Formula	Space group	Theory	Result
Hf4ZnGa	P4/mcc	DFT-r2SCAN	cell volume V (12 atoms) 233.6 Å³
Sr2CuO2ClBr	I4mm	MACE-MPA-0 (machine-learned potential)	volume of the unit cell (Z = 2) 278.3 Å³; volume per atom 19.88 Å³
TiAl	R-3m	DFT (LDA)	cell volume V (hexagonal axes) 95.12 Å³; number of formula units Z 3; volume per atom 15.85 Å³
NbPd6In	P4/mmm	DFT-r2SCAN	conventional cell volume 124.8 Å³; number of formula units Z 1; volume per atom 15.60 Å³
Li3Sn7Te10	P4/mmm	DFT-r2SCAN	unit cell volume 596.8 Å³; number of formula units Z 1
Mg2Cd3S2Te3	I-4m2	DFT-PBEsol	cell volume V 595.8 Å³; number of atoms in the cell 20
Mo3WSe2Te6	Pmm2	rev-vdW-DF2	cell volume V 290.7 Å³; number of formula units Z 1
LaC3O6H3	R3m	vdW-DF-C09	unit cell volume (hexagonal axes) 406.8 Å³; number of atoms in the cell 39
BiI3	Cmcm	DFT-PBE	conventional cell volume (16 atoms) 838.4 Å³; volume per atom 52.40 Å³
Co2NiAg	P4mm	MACE-MPA-0 (machine-learned potential)	volume of the conventional unit cell (Z = 1) 51.29 Å³; volume per atom 12.82 Å³
Li3NbO4	I-42m	DFT-r2SCAN	cell volume V (Z = 2) 181.1 Å³; volume per atom 11.32 Å³
NaAs3O4I2	Amm2	r2SCAN+D3(BJ)	volume of the unit cell 346.8 Å³; number of atoms in the cell 20
CsYO2	R-3m	DFT-r2SCAN	volume of the conventional unit cell (hexagonal axes) 222.7 Å³; number of formula units Z 3
Ag2BiO3	Pc	SevenNet-0 (machine-learned potential)	cell volume V 382.8 Å³; number of atoms in the cell 24; volume per atom 15.95 Å³
Al4NP2As	P-4m2	DFT-r2SCAN	unit cell volume (Z = 1) 143.1 Å³
Ba8Au5	C2/m	DFT-r2SCAN	conventional cell volume (26 atoms) 1194 Å³; volume per atom 45.92 Å³
Zr4C2O3	R-3m	DFT-r2SCAN	unit cell volume (hexagonal axes, 27 atoms) 332.9 Å³; volume per atom 12.33 Å³
In2S3	C2/m	r2SCAN+D3(BJ)	cell volume V (20 atoms) 540.2 Å³; volume per atom 27.01 Å³
SrAl2O4	Ama2	SevenNet-0 (machine-learned potential)	unit-cell volume (28 atoms) 398.5 Å³
In6P4SbAs	C222	GFN1-xTB (tight binding)	unit cell volume (Z = 2) 670.1 Å³
K2NaInSb2	Cmce	DFT-r2SCAN	cell volume V 1632 Å³; number of atoms in the cell 48
Rb6ScAlO6	Cm	DFT-PBE	cell volume 604.1 Å³; number of atoms in the cell 28
NH4Y(C2O4)(SO4)·H2O	P21/c	r2SCAN+rVV10	unit-cell volume (80 atoms) 744.8 Å³
HgIn2HfBr6	P1	r2SCAN+rVV10	cell volume V 312.8 Å³; number of formula units Z 1; volume per atom 31.28 Å³